crystal & space group & theory & unit cell volume [Å³] & number of atoms in the cell \\
\hline
NdO$_4$Sb & #14 & r2SCAN meta-GGA & 320.4 & 24 \\